According to GW (G₀W₀@r²SCAN), TiAs2O6F2 (P-3m1, #164) (in the unit cell of TiP2O6F2) has a calculated minimum direct band gap of 5.196 eV.
At the HSE06 level, ZnGe2O5 (P-1, #2) shows a calculated minimum direct band gap of 4.183 eV.
According to HISS+SOC, C4H20B4F2N2O6 (P-1, #2) (at a pressure of 3 GPa) has a calculated minimum direct band gap of 5.957 eV.
At the r²SCAN+D3(BJ)-ATM level, InGaO3 (R3c) shows a calculated minimum direct band gap of 2.507 eV. In experiments on InGaO3 (β-Ga2O3 type, C2/m), the band gap is 3.3 eV (approximate).
According to r2SCAN, the (11-20) surface of B2PSb (R3m, #160) (t_film = 6.9 Å) has a calculated minimum direct band gap of 0.842 eV.
According to SCAN, Sc2InAl3N6 (P-3m1) (+1.6% biaxial strain in the (0001) plane) has a calculated minimum direct band gap of 2.541 eV.
At the LDA level, CaO2 (calcium peroxide) (Immm, #71) (biaxially strained by -1.5% in the (100) plane) shows a calculated minimum direct band gap of 2.308 eV.
At the HSEsol level, Sc2O2Se (P-3m1, #164) shows a calculated minimum direct band gap of 2.823 eV and a hole effective mass (harmonic mean over directions) of 0.448 m0.